Calculated properties

| Formula | Space group | Case | Method | Remark | Result |
|---|---|---|---|---|---|
| F6SeSr | Fm-3m | - | r²SCAN shifted to the HSE06 gap | - | direct optical absorption onset E_onset at 10 μm⁻¹ 6.03 eV; coefficient of direct absorption for 589 nm light 0.00 per μm; photovoltaic efficiency limit of a 0.5 μm film from direct optical transitions 0.0 % |
| AlO6VW | Pbcn | - | r²SCAN+U | - | shear modulus 115 GPa; Young's modulus E 295 GPa |
| O6ThTi2 | P-31m | neutral vacant O site, O-rich | r2SCAN meta-GGA | - | defect formation energy 5.89 eV |
| TlPbCrCl6 | P312 | - | HSE06 hybrid DFT | - | calculated energy band gap 3.06 eV |
| C18H20Cl6N2O2Pt | P-1 | - | r²SCAN+rVV10 | - | elastic tensor component C44 8.2 GPa; elastic tensor component C55 4.9 GPa; elastic tensor component C66 4.0 GPa; elastic tensor component C14 -2.4 GPa; elastic tensor component C15 -0.3 GPa; elastic tensor component C16 0.7 GPa |
| H6MgSr2 | P-3m1 | vacant Mg site | r²SCAN with HSE06 band edges | further charges may be stable | (2+/0) transition level above the valence band 1.52 eV; (2+/0) transition level below the conduction band 2.20 eV; (0/2−) transition level above the valence band 2.29 eV; (0/2−) transition level below the conduction band 1.43 eV |
| AlCo2Y6 | Immm | - | r2SCAN meta-GGA | - | Bader partial charge averaged over Co sites -1.98 e; Bader partial charge averaged over Al sites -2.40 e |
| Cr3FeW2 | R-3m | - | r2SCAN meta-GGA | - | E_form 0.23 eV/atom |
| As4Mg | P41212 | H in an interstitial position, in the growth that favours it most | r²SCAN with HSE06 band edges | - | defect formation energy with EF halfway between the VBM and CBM 1.55 eV |
| Li2NiO2 | Immm | at 300 K | r²SCAN+U | - | median vg (heat carriers, lowest-κ direction) 2.6 km/s; median lifetime of heat-carrying phonons along the direction of lowest thermal conductivity 16 ps |
| K3Ir2O6 | R-3 | - | r2SCAN meta-GGA | - | Bader partial charge averaged over K sites 0.86 e; Bader partial charge averaged over Ir sites 1.77 e; Bader partial charge averaged over O sites -1.02 e |
| SrHCl | P4/nmm | electrons | HSE06 with spin–orbit coupling | - | largest ratio of power factor to scattering time at 900 K with a thermopower of at least 100 μV/K in magnitude 16 ×10¹⁰ W/(m K² s) |
| AlAu2Ga3 | P-4m2 | - | r2SCAN meta-GGA | - | calculated energy band gap 0.00 eV |
| BaLaLuReSiO3 | P4/nmm | - | r2SCAN meta-GGA | - | cell volume per atom 17.6 Å³/atom |
| Ca2InO6Ta | R3 | (02-21)-oriented surface | r2SCAN meta-GGA | - | γ_surf 1.41 J/m2 |
| PdTaZn2 | P4/mmm | - | r2SCAN meta-GGA | - | ε2 at 3 eV excluding the intraband (Drude) term 13; ε2 at 5 eV excluding the intraband (Drude) term 8.5 |
| Pt2SSe3Y6 | C2/m | - | r2SCAN meta-GGA | - | spectral position of the reflectivity minimum 680 nm; reflectance at the dip minimum 19 % |
| high-pressure hexagonal CLi2O3 | - | - | r2SCAN meta-GGA | - | electron DOS effective mass 1.4 m_e; CB effective density of states at 300 K 4.2e+19 cm⁻³; energy separation to the next conduction band 2.56 eV; hole mass 2.2 m_e; hole DOS mass mdh 3.8 m_e; valence-band effective DOS at 300 K 1.9e+20 cm⁻³ |
| trigonal BaMg2Sb2(0001)/tetragonal Sm2O2Te(103), lattice match 2 | - | - | r²SCAN+rVV10 | - | interface separation energy 0.826 J/m2; d_min (film–substrate) 2.00 Å; interface dipole (ID) 0.249 eV |
| KO4PbRh | Imma | - | r2SCAN meta-GGA | - | electron occupation of the 3p subshell per potassium atom 5.9; centroid of the occupied K 3p PDOS (E_VBM = 0) -12.43 eV; electron occupation of the 6s subshell per lead atom 1.3; centroid of the occupied Pb 6s PDOS (E_VBM = 0) -7.14 eV; electron occupation of the 6p subshell per lead atom 0.9; centroid of the occupied Pb 6p PDOS (E_VBM = 0) -4.16 eV |
| AgCu2S4Ta | P-42m | negative charge carriers (e⁻) | HSE06 with spin–orbit coupling | - | thermoelectric power at 300 K and a carrier density of 1e+18 cm⁻³ -528 μV/K; thermoelectric power at 300 K and a carrier density of 1e+19 cm⁻³ -332 μV/K; thermoelectric power at 300 K and a carrier density of 1e+20 cm⁻³ -157 μV/K; thermoelectric power at 300 K and a carrier density of 1e+21 cm⁻³ -82 μV/K |
| CeH2O6P2 | P-3m1 | - | HSE06 hybrid DFT | - | calculated energy band gap 3.24 eV |
| Al4AuPd3 | R3 | - | r2SCAN meta-GGA | - | unscreened plasma frequency 4.82 eV; rms Fermi velocity ⟨v_F²⟩^(1/2) 8.57 ×10⁵ m/s; resistivity–mean free path product (ρλ) 19.0 ×10⁻¹⁶ Ω m²; lowest free-carrier plasma energy 4.71 eV; highest plasma frequency ωp in any direction 4.88 eV; resistivity scaling figure of merit ρλ for the best axis 18.7 ×10⁻¹⁶ Ω m² |
| ZrSe2 | R-3m | at 3 GPa | r²SCAN+D3(BJ) | - | volume strain εV -7.244 % |
| Ag2BaIn | P63/mmc | - | r2SCAN meta-GGA | - | ε2 at 0.5 eV excluding the intraband (Drude) term 57; ε2 at 0.75 eV excluding the intraband (Drude) term 43; ε2 at 1 eV excluding the intraband (Drude) term 23; ε2 at 1.25 eV excluding the intraband (Drude) term 12; ε2 at 1.5 eV excluding the intraband (Drude) term 8.1; ε2 at 2 eV excluding the intraband (Drude) term 12 |
| Ba2Mg(BO3)2 | R-3m | at 600 K | r2SCAN meta-GGA | - | phonon thermal conductivity 1.6 W/(m·K); lattice thermal conductivity without isotope scattering 1.7 W/(m·K); lattice thermal conductivity of a polycrystal with 100 nm grains 1.6 W/(m·K); lattice thermal diffusivity (D_lat) 0.56 mm²/s; ρc_v 2.90 MJ/(m³ K); Cv-weighted anharmonic phonon linewidth as % of frequency 6.2 |
| Co2InNb2Sb | I-42d | - | r2SCAN meta-GGA | - | one-dimensional r.m.s. amplitude of vibration of niobium atoms at 0 K 0.033 Å; one-dimensional r.m.s. amplitude of vibration of cobalt atoms at 0 K 0.037 Å; one-dimensional r.m.s. amplitude of vibration of indium atoms at 0 K 0.033 Å; one-dimensional r.m.s. amplitude of vibration of antimony atoms at 0 K 0.031 Å |
| Cr2O5V | I41/amd | - | r²SCAN+U | - | average self-force constant of Cr 333 N/m; average self-force constant of V 572 N/m; average self-force constant of O 243 N/m |
| LiS2 | P21/c | - | HSE06 hybrid DFT | - | calculated energy band gap 2.73 eV |
| BaCuOS | Pmmm | +0.75% uniaxial strain along [001] | HSE03+SOC | - | density of states within about 0.2 eV of the Fermi energy 0.255 states/eV per atom; Fermi-surface average of vF 6.039 10⁵ m/s; strain energy per atom 0.148 meV/atom; uniaxial stress (+ tensile, − compressive) 0.348 GPa |
| NiSc | Cmcm | - | BEEF-vdW | - | minimum optical phonon frequency ω_min at the Γ point (imaginary modes negative) 138.0 cm⁻¹ |
| InRuZr2 | P2/m | - | r2SCAN meta-GGA | - | average interband ε₂ between 800 and 2500 nm 32 |